Simulation summary

BaIrZn3 (Pm-3m) by r2SCAN meta-GGA => energy above hull 0.0 meV/atom, cohesive energy 3.11 eV/atom, states at Fermi level 0.50 per eV per atom, unenhanced Sommerfeld coefficient 5.85 mJ/(mol K²), density 7.56 g/cm³, formation energy with spin-orbit coupling -0.390 eV/atom
Tl₂CuMn₂Se₆ (thallium copper manganese selenide) (No. 12) by r2SCAN meta-GGA => energy above hull 72 meV/atom, cohesive energy 3.18 eV/atom, states at Fermi level 0.37 per eV per atom, unenhanced Sommerfeld coefficient 9.7 mJ/(mol K²), density 6.59 g/cm³, formation energy with spin-orbit coupling -0.459 eV/atom
intermetallic LaY₂Rh₃ (No. 164) by r2SCAN meta-GGA => energy above hull 77 meV/atom, cohesive energy 5.53 eV/atom, states at Fermi level 0.53 per eV per atom, unenhanced Sommerfeld coefficient 7.56 mJ/(mol K²), density 8.25 g/cm³
Y₂RhAs₂ (yttrium rhodium arsenide) (No. 194) by r2SCAN meta-GGA => energy above hull 92 meV/atom, cohesive energy 5.28 eV/atom, states at Fermi level 0.56 per eV per atom, unenhanced Sommerfeld coefficient 6.65 mJ/(mol K²), density 6.51 g/cm³
intermetallic Mg₈NiCu₂ (No. 12) by r2SCAN meta-GGA => energy above hull 68 meV/atom, cohesive energy 2.40 eV/atom, states at Fermi level 0.36 per eV per atom, unenhanced Sommerfeld coefficient 9.3 mJ/(mol K²), density 3.16 g/cm³
intermetallic Ca₂Cu₇Zn (No. 115) by r2SCAN meta-GGA => energy above hull 102 meV/atom, cohesive energy 3.33 eV/atom, states at Fermi level 0.38 per eV per atom, unenhanced Sommerfeld coefficient 9.0 mJ/(mol K²), density 5.99 g/cm³
Cu₅Zn₂Ge (copper zinc germanide) (No. 139) by r2SCAN meta-GGA => energy above hull 38 meV/atom, cohesive energy 3.32 eV/atom, states at Fermi level 0.24 per eV per atom, unenhanced Sommerfeld coefficient 4.56 mJ/(mol K²), density 8.72 g/cm³
LaCuGeF (P4/nmm) by r2SCAN meta-GGA => energy above hull 61 meV/atom, cohesive energy 5.03 eV/atom, states at Fermi level 0.35 per eV per atom, unenhanced Sommerfeld coefficient 3.32 mJ/(mol K²), density 6.91 g/cm³